Compound  Symmetry  Functional  Result
Ag2 Sr1  Imma  r2SCAN  plasma frequency along the a axis 5.0 eV; ω_p (E ∥ b) 4.1 eV; ω_p (E ∥ c) 4.5 eV
Ba2 Cs1 I6 Tl1  R3  r2SCAN  harmonic mean of the directional hole effective masses 2.842 m₀